Calculated properties

LiAlI4 (I-4) by HSE06 -> unit-cell volume (Z = 2) 522.5 Å³